When tetragonal Ba2SrRuO6 in I4/m, tetragonal is calculated with DFT-PBEsol, the net spin moment is 0.2 μB per atom. When tetragonal Ta4Nb5V in P4/mmm, tetragonal is calculated with DFT-r2SCAN, the net spin moment is 0.0 μB per atom. When orthorhombic SmNi2P2 in Fmmm, orthorhombic is calculated with HSEsol, the net spin moment is 0.0 μB per atom. We ran r2SCAN+U on orthorhombic CsCaCrF6 in Imma, orthorhombic and found that its net spin moment is 0.0 μB per atom. When Cs2NaCdAs2 in Ibam is calculated with r2SCAN+rVV10, the net spin moment is 0.1 μB per atom. When rhombohedral BiGa2FeO6 in R3, rhombohedral (constrained to the BiIn2FeO6 lattice) is calculated with DFT-PBEsol, the net spin moment is 0.5 μB per atom. When orthorhombic La5Ag2Si2 in Cmce, orthorhombic is calculated with DFT-r2SCAN, the net spin moment is 0.0 μB per atom. When trigonal CoAs2O6 in P-31m, trigonal is calculated with PBEsol+SOC (remark: not the ground state), the net spin moment is 0.3 μB per atom.